Calculated properties

crystal, space group, case, functional, result, experiment
SnBa₄H₁₀, "I4/m, No. 87", -, HSE06, calculated direct band gap 2.149 eV; harmonic mean of the directional hole effective masses 0.578 mₑ, -
Lu₂Ba₃O₆, "I4/mmm, No. 139", "(101) slab, 4.2 Å film", HSE06, calculated direct band gap 3.726 eV, -
ZnCd₃S₄, "R3m, No. 160", "(112̄0) slab, 6.0 Å film", HSE06, calculated direct band gap 2.851 eV, -
LaAgO₂, "R3̄m, No. 166", -, HSE06, calculated direct band gap 4.293 eV, -
HfCd₃Se₂Br₆, "P2₁/c, No. 14", -, WC, calculated direct band gap 2.307 eV, -
SiS₂, -, "two-dimensional (2D) nanosheet, two layers, turned 180°, S over S", HSE06+D3, calculated direct band gap 2.913 eV; bilayer binding energy 0.178 J m⁻², -
SnSiN₂, "Ima2, No. 46", at 10 GPa, HSE06, calculated direct band gap 1.838 eV, -
GeSiC₂, "R3m, No. 160", at 15 GPa, r2SCAN50, calculated direct band gap 5.407 eV, -
AuScLu₂O₆, "P1̄, No. 2", on the lattice of Lu2ScCuO6, HSE06, calculated direct band gap 3.924 eV; median energy of optical excitations 9.883 eV, -
VNbCu₂O₆, "R3, No. 146", -, r2SCAN0, calculated direct band gap 2.412 eV, -
tetragonal CHN, I4mm, at 3 GPa, PBE0, calculated direct band gap 8.710 eV, -
Al₄In₂P₃As₃, "P3m1, No. 156", +2% biaxial strain in the (0001) plane, HSE06, calculated direct band gap 1.682 eV; energy difference ΔE with respect to the unstrained lattice 9.237 meV atom⁻¹; half-trace of the in-plane stress tensor (compression negative) 3.073 GPa, -
HgSe, "P3₂21, No. 154", "-2.25% uniaxial strain along [1-100], other dimensions held", SCAN0, calculated direct band gap 2.837 eV, unstrained HgSe (F-43m): band gap 0.0 eV (zero-gap material)
CaO₂, "I4/mmm, No. 139", at 4 GPa, AM05, calculated direct band gap 2.918 eV, -
C₅H₅Cl₃Ti, "P2₁/m, No. 11", at 0.5 GPa, DD-RSH-CAM, calculated direct band gap 5.544 eV, -
AlCdPS, "R3m, No. 160", -, LDA, calculated direct band gap 1.782 eV, -